Computed values

Nb3MgS6 in R-3 by r²SCAN → magnetic moment per formula unit 0.00 μB
Rh6CaAs4 in P-6m2 by GGA-PBE → magnetic moment per formula unit 0.00 μB
SnTl2 in I4/mmm by r²SCAN → magnetic moment per formula unit 0.00 μB
1T-VSe2 by r²SCAN → magnetic moment per formula unit 1.06 μB
cubic perovskite SnBaO3 by r²SCAN → magnetic moment per formula unit 0.00 μB
Ta4Au2O11 in Cc by r²SCAN → magnetic moment per formula unit 0.00 μB
Ba2AsP5 in P1 by r²SCAN+rVV10 → magnetic moment per formula unit 0.00 μB
CaSb2Te4 in R-3m by r²SCAN+rVV10 → magnetic moment per formula unit 0.00 μB
TiHfBr6 in Fm-3m by PBEsol+SOC (remark: not the ground state) → magnetic moment per formula unit 2.00 μB
H8Mn3P2O12 in P21/c by r²SCAN+rVV10 (remark: not the ground state) → magnetic moment per formula unit 15.0 μB
RbOsF6 in R-3m by HSE12 (remark: other calculations of this phase find no net moment) → magnetic moment per formula unit 3.00 μB
Cd3P2 in Pn-3m by r²SCAN+rVV10 → magnetic moment per formula unit 0.00 μB
CoMn7O8 in F-43m by r²SCAN → magnetic moment per formula unit 0.00 μB
V2FeAg3O8 in C2/c by r²SCAN → magnetic moment per formula unit 0.00 μB
Sr2HfRuO6 in P4/mmm by HSEsol (remark: doubtful; another spin order may be lower) → magnetic moment per formula unit 2.12 μB
Sn2Zn17PbS17 in P3m1 by r²SCAN → magnetic moment per formula unit 0.00 μB
BeAg2SiS4 in I-4 by r²SCAN → magnetic moment per formula unit 0.00 μB
NaScHfO4 in Pmc21 by r²SCAN → magnetic moment per formula unit 0.00 μB
ZnFe3 in I4/mmm by vdW-DF-cx (remark: another spin order may be lower) → magnetic moment per formula unit 6.91 μB
Fe2VO4 in P2/m by r²SCAN → magnetic moment per formula unit 7.0 μB
CaLa2Cu2O6 in I4/mmm by r²SCAN → magnetic moment per formula unit 0.00 μB
ZnMnO3 in R32 by AM05 → magnetic moment per formula unit 0.00 μB
Ca3GeTe4 in R3m by r²SCAN+rVV10 → magnetic moment per formula unit 0.00 μB
AlHfSc2 in P4/mmm by r²SCAN → magnetic moment per formula unit 1.65 μB